DFT results

[r²SCAN] BiAu2P2 [Cmcm]: n(P 3p) per atom summed over filled states = 3.5, E_F-referenced center of mass of the occupied P 3p partial DOS = -5.25 eV
[r²SCAN+rVV10] C6H11NO3 [P21]: n(N 2p) per atom summed over filled states = 3.2, centre of gravity of the occupied N 2p states with respect to the top of the valence band = -6.40 eV
[r²SCAN] Ni5ZnAl2 [I4/mmm]: n(Ni 3d) per atom summed over filled states = 9.0, E_F-referenced center of mass of the occupied Ni 3d partial DOS = -2.01 eV, n(Zn 3d) per atom summed over filled states = 9.9, E_F-referenced center of mass of the occupied Zn 3d partial DOS = -7.46 eV, n(Al 3p) per atom summed over filled states = 2.5, E_F-referenced center of mass of the occupied Al 3p partial DOS = -4.51 eV
[r²SCAN] HfTiZnIn [P4mm]: n(In 5s) per atom summed over filled states = 1.1, E_F-referenced center of mass of the occupied In 5s partial DOS = -6.32 eV, n(In 5p) per atom summed over filled states = 2.4, E_F-referenced center of mass of the occupied In 5p partial DOS = -3.19 eV
[r²SCAN] AgNiBaP [P4/nmm]: n(Ba 5p) per atom summed over filled states = 6.0, E_F-referenced center of mass of the occupied Ba 5p partial DOS = -13.97 eV, n(Ni 3d) per atom summed over filled states = 8.9, E_F-referenced center of mass of the occupied Ni 3d partial DOS = -2.40 eV, n(Ag 4d) per atom summed over filled states = 9.9, E_F-referenced center of mass of the occupied Ag 4d partial DOS = -4.71 eV
[r²SCAN] ZnGeP [C2/m]: n(Zn 3d) per atom summed over filled states = 10, centre of gravity of the occupied Zn 3d states with respect to the top of the valence band = -7.49 eV, n(Ge 4s) per atom summed over filled states = 1.4, centre of gravity of the occupied Ge 4s states with respect to the top of the valence band = -8.81 eV, n(Ge 4p) per atom summed over filled states = 2.9, centre of gravity of the occupied Ge 4p states with respect to the top of the valence band = -3.58 eV
[r²SCAN] Ca2Zn3Ga4Si [P-4m2]: n(Zn 3d) per atom summed over filled states = 9.9, E_F-referenced center of mass of the occupied Zn 3d partial DOS = -7.79 eV, n(Ga 4s) per atom summed over filled states = 1.4, E_F-referenced center of mass of the occupied Ga 4s partial DOS = -6.64 eV, n(Ga 4p) per atom summed over filled states = 2.9, E_F-referenced center of mass of the occupied Ga 4p partial DOS = -3.18 eV
[r²SCAN+rVV10] Th2InRb3Te6 [C2/m]: n(Rb 4p) per atom summed over filled states = 6.0, centre of gravity of the occupied Rb 4p states with respect to the top of the valence band = -11.85 eV, n(In 5s) per atom summed over filled states = 1.9, centre of gravity of the occupied In 5s states with respect to the top of the valence band = -3.16 eV, n(In 5p) per atom summed over filled states = 1.2, n(Th 6d) per atom summed over filled states = 2.4
[r²SCAN] K2Be2F7 [C2/m]: n(K 3p) per atom summed over filled states = 6.0, E_F-referenced center of mass of the occupied K 3p partial DOS = -9.86 eV, n(F 2p) per atom summed over filled states = 5.6, E_F-referenced center of mass of the occupied F 2p partial DOS = -2.21 eV
[r²SCAN+U+rVV10] Mn3NaRb4Br12 [Im-3m]: n(Rb 4p) per atom summed over filled states = 6.0, E_F-referenced center of mass of the occupied Rb 4p partial DOS = -9.94 eV, n(Mn 3d) per atom summed over filled states = 5.2, E_F-referenced center of mass of the occupied Mn 3d partial DOS = -3.88 eV, n(Br 4p) per atom summed over filled states = 5.6, E_F-referenced center of mass of the occupied Br 4p partial DOS = -1.99 eV
[r²SCAN+rVV10] C12H8AgF3N2O4S [P-1]: n(N 2p) per atom summed over filled states = 3.6, centre of gravity of the occupied N 2p states with respect to the top of the valence band = -4.91 eV, n(H 1s) per atom summed over filled states = 0.7, centre of gravity of the occupied H 1s states with respect to the top of the valence band = -6.26 eV, n(S 3p) per atom summed over filled states = 1.4, centre of gravity of the occupied S 3p states with respect to the top of the valence band = -6.89 eV
[r²SCAN] Pd6CuZn2 [P42/mnm]: n(Pd 4d) per atom summed over filled states = 9.5, E_F-referenced center of mass of the occupied Pd 4d partial DOS = -2.53 eV, n(Cu 3d) per atom summed over filled states = 9.8, E_F-referenced center of mass of the occupied Cu 3d partial DOS = -2.27 eV, n(Zn 3d) per atom summed over filled states = 10, E_F-referenced center of mass of the occupied Zn 3d partial DOS = -6.96 eV
[r²SCAN+rVV10] Na8I3Br4 [C2/m]: n(I 5p) per atom summed over filled states = 5.7, E_F-referenced center of mass of the occupied I 5p partial DOS = -4.82 eV, n(Br 4p) per atom summed over filled states = 5.7, E_F-referenced center of mass of the occupied Br 4p partial DOS = -5.17 eV
[r²SCAN] Cu3Zn4Al [C2/m]: n(Cu 3d) per atom summed over filled states = 9.8, E_F-referenced center of mass of the occupied Cu 3d partial DOS = -3.83 eV, n(Zn 3d) per atom summed over filled states = 10, E_F-referenced center of mass of the occupied Zn 3d partial DOS = -8.08 eV, n(Al 3p) per atom summed over filled states = 3.0, E_F-referenced center of mass of the occupied Al 3p partial DOS = -4.38 eV
[r²SCAN] Nb6FePt [Pm-3]: n(Nb 4d) per atom summed over filled states = 4.3, E_F-referenced center of mass of the occupied Nb 4d partial DOS = -2.15 eV, n(Fe 3d) per atom summed over filled states = 6.6, E_F-referenced center of mass of the occupied Fe 3d partial DOS = -2.63 eV, n(Pt 5d) per atom summed over filled states = 8.7, E_F-referenced center of mass of the occupied Pt 5d partial DOS = -4.47 eV
[r²SCAN] Al5Mg2Y [I4/mmm]: n(Y 4d) per atom summed over filled states = 2.6, E_F-referenced center of mass of the occupied Y 4d partial DOS = -2.47 eV, n(Al 3p) per atom summed over filled states = 2.3, E_F-referenced center of mass of the occupied Al 3p partial DOS = -3.10 eV
[r²SCAN+rVV10] C10H19NO [P21]: n(C 2p) per atom summed over filled states = 3.0, centre of gravity of the occupied C 2p states with respect to the top of the valence band = -4.11 eV, n(H 1s) per atom summed over filled states = 0.7, centre of gravity of the occupied H 1s states with respect to the top of the valence band = -4.60 eV, n(O 2p) per atom summed over filled states = 4.7, centre of gravity of the occupied O 2p states with respect to the top of the valence band = -2.43 eV
[r²SCAN] Mg6SrGe2 [P4/mmm]: n(Ge 4s) per atom summed over filled states = 1.7, E_F-referenced center of mass of the occupied Ge 4s partial DOS = -8.46 eV, n(Ge 4p) per atom summed over filled states = 4.0, E_F-referenced center of mass of the occupied Ge 4p partial DOS = -2.45 eV
[r²SCAN] MnMoGe [I4/mmm]: n(Ge 4p) per atom summed over filled states = 3.0, E_F-referenced center of mass of the occupied Ge 4p partial DOS = -4.11 eV
[r²SCAN+rVV10] Ca8As3PI4 [R-3m]: n(As 4s) per atom summed over filled states = 1.8, centre of gravity of the occupied As 4s states with respect to the top of the valence band = -8.99 eV, n(As 4p) per atom summed over filled states = 5.0, centre of gravity of the occupied As 4p states with respect to the top of the valence band = -0.79 eV, n(P 3p) per atom summed over filled states = 5.0, centre of gravity of the occupied P 3p states with respect to the top of the valence band = -0.91 eV
[r²SCAN+rVV10] wurtz-stannite GaCd2AgSe4 [Pmn21]: n(Ga 4p) per atom summed over filled states = 1.7, n(Se 4p) per atom summed over filled states = 4.9, centre of gravity of the occupied Se 4p states with respect to the top of the valence band = -2.48 eV
[r²SCAN] NiMn5S8 [F-43m]: n(Ni 3d) per atom summed over filled states = 8.6, E_F-referenced center of mass of the occupied Ni 3d partial DOS = -2.24 eV, n(Mn 3d) per atom summed over filled states = 5.3, E_F-referenced center of mass of the occupied Mn 3d partial DOS = -3.37 eV, n(S 3p) per atom summed over filled states = 4.8, E_F-referenced center of mass of the occupied S 3p partial DOS = -3.77 eV
[r²SCAN+rVV10] Al2Ag2Te3S [C2]: n(Ag 4d) per atom summed over filled states = 9.9, centre of gravity of the occupied Ag 4d states with respect to the top of the valence band = -3.51 eV, n(Al 3p) per atom summed over filled states = 1.8, n(Te 5s) per atom summed over filled states = 1.7, centre of gravity of the occupied Te 5s states with respect to the top of the valence band = -11.16 eV, n(Te 5p) per atom summed over filled states = 4.6
[r²SCAN] InHf2C MAX phase [P63/mmc]: n(C 2p) per atom summed over filled states = 3.3, E_F-referenced center of mass of the occupied C 2p partial DOS = -3.63 eV